{"compound": "Cd2Si2P3As", "space_group": "C2", "method": "PET-OMAD-S (machine-learned potential)", "lowest optical phonon frequency at Γ (imaginary shown as negative) [cm⁻¹]": 56.26, "average linear CTE at 300 K [10⁻⁶/K]": 4.699, "thermodynamic Grüneisen parameter γth at 300 K": 0.648, "constant-pressure heat capacity (Cp) at 300 K [J/(mol K)]": 174.32, "entropy S at T = 298.15 K [J/(mol K)]": 228.72}
{"compound": "monoclinic GaCdCuS₃", "space_group": "No. 8", "method": "DFT (PBEsol)", "lowest optical phonon frequency at Γ (imaginary shown as negative) [cm⁻¹]": 57.09, "average linear CTE at 300 K [10⁻⁶/K]": 6.445, "thermodynamic Grüneisen parameter γth at 300 K": 0.791, "constant-pressure heat capacity (Cp) at 300 K [J/(mol K)]": 136.80, "entropy S at T = 298.15 K [J/(mol K)]": 194.22}
{"compound": "Mg5S4Se", "space_group": "I4/mmm", "method": "DFT (PBEsol)", "lowest optical phonon frequency at Γ (imaginary shown as negative) [cm⁻¹]": 76.71, "average linear CTE at 300 K [10⁻⁶/K]": 15.25, "thermodynamic Grüneisen parameter γth at 300 K": 1.641, "constant-pressure heat capacity (Cp) at 300 K [J/(mol K)]": 232.7, "entropy S at T = 298.15 K [J/(mol K)]": 278.2}
{"compound": "SrCaO2", "space_group": "R-3m", "method": "PET-OMAD-S (machine-learned potential)", "lowest optical phonon frequency at Γ (imaginary shown as negative) [cm⁻¹]": 134.7, "average linear CTE at 300 K [10⁻⁶/K]": 13.15, "linear thermal expansion coefficient perpendicular to the c axis at 300 K [10⁻⁶/K]": 13.80, "linear thermal expansion coefficient parallel to the c axis at 300 K [10⁻⁶/K]": 11.85, "thermodynamic Grüneisen parameter γth at 300 K": 1.660, "constant-pressure heat capacity (Cp) at 300 K [J/(mol K)]": 89.56}
{"compound": "cubic BaF2", "space_group": "Fm-3m", "system": "started as fluorite", "method": "DFT (r2SCAN)", "lowest optical phonon frequency at Γ (imaginary shown as negative) [cm⁻¹]": 187.1, "average linear CTE at 300 K [10⁻⁶/K]": 16.86, "thermodynamic Grüneisen parameter γth at 300 K": 1.608, "constant-pressure heat capacity (Cp) at 300 K [J/(mol K)]": 71.31, "entropy S at T = 298.15 K [J/(mol K)]": 94.77, "lab value": "Grüneisen parameter = 1.57 (CaF2 structure, thermodynamic), heat capacity = 71.1 J/(mol K) (300.7 K), standard entropy = 96.4 J/(mol K) (298 K)"}
{"compound": "monoclinic CdP₄", "space_group": "No. 14", "method": "PET-OMAD-S (machine-learned potential)", "lowest optical phonon frequency at Γ (imaginary shown as negative) [cm⁻¹]": 24.15, "average linear CTE at 300 K [10⁻⁶/K]": 6.408, "thermodynamic Grüneisen parameter γth at 300 K": 0.652, "constant-pressure heat capacity (Cp) at 300 K [J/(mol K)]": 109.05, "entropy S at T = 298.15 K [J/(mol K)]": 149.00}
{"compound": "cubic TaZrBa₂O₆", "space_group": "No. 225", "method": "PET-OMAD-S (machine-learned potential)", "lowest optical phonon frequency at Γ (imaginary shown as negative) [cm⁻¹]": 101.0, "average linear CTE at 300 K [10⁻⁶/K]": 9.071, "thermodynamic Grüneisen parameter γth at 300 K": 1.919, "constant-pressure heat capacity (Cp) at 300 K [J/(mol K)]": 210.5, "entropy S at T = 298.15 K [J/(mol K)]": 241.4}
{"compound": "tetragonal TaMo₂W", "space_group": "No. 123", "method": "DFT (r2SCAN)", "lowest optical phonon frequency at Γ (imaginary shown as negative) [cm⁻¹]": 114.1, "average linear CTE at 300 K [10⁻⁶/K]": 4.720, "linear thermal expansion coefficient perpendicular to the c axis at 300 K [10⁻⁶/K]": 4.446, "linear thermal expansion coefficient parallel to the c axis at 300 K [10⁻⁶/K]": 5.270, "thermodynamic Grüneisen parameter γth at 300 K": 1.578, "constant-pressure heat capacity (Cp) at 300 K [J/(mol K)]": 95.04}
{"compound": "monoclinic Al₃Ga₂As₅", "space_group": "No. 5", "method": "DFT (r2SCAN)", "lowest optical phonon frequency at Γ (imaginary shown as negative) [cm⁻¹]": 99.11, "average linear CTE at 300 K [10⁻⁶/K]": 4.951, "thermodynamic Grüneisen parameter γth at 300 K": 0.685, "constant-pressure heat capacity (Cp) at 300 K [J/(mol K)]": 225.0, "entropy S at T = 298.15 K [J/(mol K)]": 286.6}
{"compound": "orthorhombic Sr₃SSe₂", "space_group": "No. 71", "method": "DFT (PBEsol)", "lowest optical phonon frequency at Γ (imaginary shown as negative) [cm⁻¹]": 90.21, "average high-frequency dielectric constant": 5.236, "average linear CTE at 300 K [10⁻⁶/K]": 13.80, "thermodynamic Grüneisen parameter γth at 300 K": 1.423, "constant-pressure heat capacity (Cp) at 300 K [J/(mol K)]": 147.00, "entropy S at T = 298.15 K [J/(mol K)]": 232.14}
{"compound": "rhombohedral CaSrTe₂", "space_group": "No. 166", "method": "DFT (PBEsol)", "lowest optical phonon frequency at Γ (imaginary shown as negative) [cm⁻¹]": 87.31, "average linear CTE at 300 K [10⁻⁶/K]": 15.02, "linear thermal expansion coefficient perpendicular to the c axis at 300 K [10⁻⁶/K]": 15.21, "linear thermal expansion coefficient parallel to the c axis at 300 K [10⁻⁶/K]": 14.65, "thermodynamic Grüneisen parameter γth at 300 K": 1.427, "constant-pressure heat capacity (Cp) at 300 K [J/(mol K)]": 99.08}
{"compound": "rhombohedral AgBa₂As", "space_group": "No. 166", "method": "DFT (PBEsol)", "lowest optical phonon frequency at Γ (imaginary shown as negative) [cm⁻¹]": 57.50, "average linear CTE at 300 K [10⁻⁶/K]": 14.54, "thermodynamic Grüneisen parameter γth at 300 K": 0.907, "constant-pressure heat capacity (Cp) at 300 K [J/(mol K)]": 99.56, "entropy S at T = 298.15 K [J/(mol K)]": 209.00}
{"compound": "orthorhombic SiGe", "space_group": "No. 51", "method": "PET-OMAD-S (machine-learned potential)", "lowest optical phonon frequency at Γ (imaginary shown as negative) [cm⁻¹]": 93.31, "average linear CTE at 300 K [10⁻⁶/K]": 3.662, "thermodynamic Grüneisen parameter γth at 300 K": 0.495, "constant-pressure heat capacity (Cp) at 300 K [J/(mol K)]": 43.36, "entropy S at T = 298.15 K [J/(mol K)]": 52.64}
{"compound": "hexagonal FeMn", "space_group": "No. 187", "method": "DFT (PBEsol)", "lowest optical phonon frequency at Γ (imaginary shown as negative) [cm⁻¹]": 209.7, "average linear CTE at 300 K [10⁻⁶/K]": 7.522, "linear thermal expansion coefficient perpendicular to the c axis at 300 K [10⁻⁶/K]": 5.696, "linear thermal expansion coefficient parallel to the c axis at 300 K [10⁻⁶/K]": 11.17, "thermodynamic Grüneisen parameter γth at 300 K": 1.895, "constant-pressure heat capacity (Cp) at 300 K [J/(mol K)]": 46.72}
{"compound": "Al3Ga", "space_group": "Pm-3m", "method": "DFT (PBEsol)", "lowest optical phonon frequency at Γ (imaginary shown as negative) [cm⁻¹]": 125.8, "average linear CTE at 300 K [10⁻⁶/K]": 23.70, "thermodynamic Grüneisen parameter γth at 300 K": 2.222, "constant-pressure heat capacity (Cp) at 300 K [J/(mol K)]": 99.08, "entropy S at T = 298.15 K [J/(mol K)]": 130.32}
{"compound": "LaScP", "space_group": "I4/mmm", "method": "DFT (r2SCAN)", "lowest optical phonon frequency at Γ (imaginary shown as negative) [cm⁻¹]": 95.27, "average linear CTE at 300 K [10⁻⁶/K]": 13.48, "thermodynamic Grüneisen parameter γth at 300 K": 1.776, "constant-pressure heat capacity (Cp) at 300 K [J/(mol K)]": 74.67, "entropy S at T = 298.15 K [J/(mol K)]": 105.27}
{"compound": "hexagonal LaSF", "space_group": "No. 187", "method": "DFT (r2SCAN)", "lowest optical phonon frequency at Γ (imaginary shown as negative) [cm⁻¹]": 136.4, "average linear CTE at 300 K [10⁻⁶/K]": 11.57, "linear thermal expansion coefficient perpendicular to the c axis at 300 K [10⁻⁶/K]": 9.558, "linear thermal expansion coefficient parallel to the c axis at 300 K [10⁻⁶/K]": 15.60, "thermodynamic Grüneisen parameter γth at 300 K": 1.662, "constant-pressure heat capacity (Cp) at 300 K [J/(mol K)]": 69.39}
{"compound": "orthorhombic CaMgO₂", "space_group": "No. 59", "method": "DFT (PBEsol)", "lowest optical phonon frequency at Γ (imaginary shown as negative) [cm⁻¹]": 114.9, "average linear CTE at 300 K [10⁻⁶/K]": 12.79, "thermodynamic Grüneisen parameter γth at 300 K": 1.748, "constant-pressure heat capacity (Cp) at 300 K [J/(mol K)]": 82.32, "entropy S at T = 298.15 K [J/(mol K)]": 72.44}
{"compound": "TaAl", "space_group": "P-6m2", "method": "DFT (PBEsol)", "lowest optical phonon frequency at Γ (imaginary shown as negative) [cm⁻¹]": 173.7, "average linear CTE at 300 K [10⁻⁶/K]": 6.802, "linear thermal expansion coefficient perpendicular to the c axis at 300 K [10⁻⁶/K]": 7.249, "linear thermal expansion coefficient parallel to the c axis at 300 K [10⁻⁶/K]": 5.909, "thermodynamic Grüneisen parameter γth at 300 K": 1.457, "constant-pressure heat capacity (Cp) at 300 K [J/(mol K)]": 46.90, "lab value": "TaAl (phase not stated): linear thermal expansion coefficient = 11.43 10⁻⁶/K"}
{"compound": "L12 TiZn3", "space_group": "Pm-3m", "method": "PET-OMAD-S (machine-learned potential)", "lowest optical phonon frequency at Γ (imaginary shown as negative) [cm⁻¹]": 137.7, "average linear CTE at 300 K [10⁻⁶/K]": 18.53, "thermodynamic Grüneisen parameter γth at 300 K": 1.871, "constant-pressure heat capacity (Cp) at 300 K [J/(mol K)]": 97.68, "entropy S at T = 298.15 K [J/(mol K)]": 136.04}
{"compound": "trigonal Cd₂ZnSeTe₂", "space_group": "No. 156", "method": "PET-OMAD-S (machine-learned potential)", "lowest optical phonon frequency at Γ (imaginary shown as negative) [cm⁻¹]": 28.71, "average linear CTE at 300 K [10⁻⁶/K]": 7.466, "thermodynamic Grüneisen parameter γth at 300 K": 0.746, "constant-pressure heat capacity (Cp) at 300 K [J/(mol K)]": 145.98, "entropy S at T = 298.15 K [J/(mol K)]": 268.02}
{"compound": "cubic AlCuCoNb", "space_group": "No. 216", "method": "DFT (r2SCAN)", "lowest optical phonon frequency at Γ (imaginary shown as negative) [cm⁻¹]": 141.6, "average linear CTE at 300 K [10⁻⁶/K]": 9.308, "thermodynamic Grüneisen parameter γth at 300 K": 1.890, "constant-pressure heat capacity (Cp) at 300 K [J/(mol K)]": 93.00, "entropy S at T = 298.15 K [J/(mol K)]": 120.16}
{"compound": "perovskite AlTi₃C", "method": "PET-OMAD-S (machine-learned potential)", "lowest optical phonon frequency at Γ (imaginary shown as negative) [cm⁻¹]": 248.1, "average linear CTE at 300 K [10⁻⁶/K]": 5.903, "thermodynamic Grüneisen parameter γth at 300 K": 1.111, "constant-pressure heat capacity (Cp) at 300 K [J/(mol K)]": 101.85, "entropy S at T = 298.15 K [J/(mol K)]": 104.05}
{"compound": "triclinic AlPS₂Se₂", "space_group": "No. 1", "method": "DFT (PBEsol)", "lowest optical phonon frequency at Γ (imaginary shown as negative) [cm⁻¹]": 69.69, "average high-frequency dielectric constant": 6.333, "average linear CTE at 300 K [10⁻⁶/K]": 12.77, "thermodynamic Grüneisen parameter γth at 300 K": 0.547, "constant-pressure heat capacity (Cp) at 300 K [J/(mol K)]": 131.04, "entropy S at T = 298.15 K [J/(mol K)]": 178.86}
{"compound": "orthorhombic Hf₂SnSiO₈", "space_group": "No. 71", "method": "DFT (PBEsol)", "lowest optical phonon frequency at Γ (imaginary shown as negative) [cm⁻¹]": 44.31, "average high-frequency dielectric constant": 4.471, "average linear CTE at 300 K [10⁻⁶/K]": 4.088, "thermodynamic Grüneisen parameter γth at 300 K": 0.997, "constant-pressure heat capacity (Cp) at 300 K [J/(mol K)]": 220.3, "entropy S at T = 298.15 K [J/(mol K)]": 206.8}
{"compound": "famatinite-type GaIn₃As₄", "method": "PET-OMAD-S (machine-learned potential)", "lowest optical phonon frequency at Γ (imaginary shown as negative) [cm⁻¹]": 50.55, "average linear CTE at 300 K [10⁻⁶/K]": 5.702, "thermodynamic Grüneisen parameter γth at 300 K": 0.642, "constant-pressure heat capacity (Cp) at 300 K [J/(mol K)]": 190.32, "entropy S at T = 298.15 K [J/(mol K)]": 307.84}
{"compound": "orthorhombic AgAu₂", "space_group": "No. 71", "method": "PET-OMAD-S (machine-learned potential)", "lowest optical phonon frequency at Γ (imaginary shown as negative) [cm⁻¹]": 69.43, "average linear CTE at 300 K [10⁻⁶/K]": 15.51, "thermodynamic Grüneisen parameter γth at 300 K": 2.691, "constant-pressure heat capacity (Cp) at 300 K [J/(mol K)]": 76.08, "entropy S at T = 298.15 K [J/(mol K)]": 137.76}
{"compound": "orthorhombic GeSn", "space_group": "No. 51", "method": "DFT (PBEsol)", "lowest optical phonon frequency at Γ (imaginary shown as negative) [cm⁻¹]": 45.79, "average linear CTE at 300 K [10⁻⁶/K]": 6.511, "thermodynamic Grüneisen parameter γth at 300 K": 0.727, "constant-pressure heat capacity (Cp) at 300 K [J/(mol K)]": 47.90, "entropy S at T = 298.15 K [J/(mol K)]": 77.60}
{"compound": "TlPO4", "space_group": "Cmcm", "method": "DFT (PBEsol)", "lowest optical phonon frequency at Γ (imaginary shown as negative) [cm⁻¹]": 26.51, "average linear CTE at 300 K [10⁻⁶/K]": 5.161, "thermodynamic Grüneisen parameter γth at 300 K": 0.461, "constant-pressure heat capacity (Cp) at 300 K [J/(mol K)]": 105.06, "entropy S at T = 298.15 K [J/(mol K)]": 124.50}
{"compound": "orthorhombic In₂SSe₂", "space_group": "No. 44", "method": "PET-OMAD-S (machine-learned potential)", "lowest optical phonon frequency at Γ (imaginary shown as negative) [cm⁻¹]": 55.38, "average linear CTE at 300 K [10⁻⁶/K]": 9.262, "thermodynamic Grüneisen parameter γth at 300 K": 0.429, "constant-pressure heat capacity (Cp) at 300 K [J/(mol K)]": 118.60, "entropy S at T = 298.15 K [J/(mol K)]": 199.65}
{"compound": "Cu3AsSe4", "space_group": "P-43m", "method": "DFT (PBEsol)", "lowest optical phonon frequency at Γ (imaginary shown as negative) [cm⁻¹]": 63.01, "average linear CTE at 300 K [10⁻⁶/K]": 7.762, "thermodynamic Grüneisen parameter γth at 300 K": 0.900, "constant-pressure heat capacity (Cp) at 300 K [J/(mol K)]": 193.84, "entropy S at T = 298.15 K [J/(mol K)]": 308.96, "lab value": "Cu3AsSe4 (I-42m): standard entropy = 325 J/(mol K) (298 K, EMF)"}
{"compound": "trigonal Bi₂SrO₆", "space_group": "No. 162", "method": "PET-OMAD-S (machine-learned potential)", "lowest optical phonon frequency at Γ (imaginary shown as negative) [cm⁻¹]": 80.84, "average linear CTE at 300 K [10⁻⁶/K]": 9.636, "thermodynamic Grüneisen parameter γth at 300 K": 0.945, "constant-pressure heat capacity (Cp) at 300 K [J/(mol K)]": 184.50, "entropy S at T = 298.15 K [J/(mol K)]": 220.68}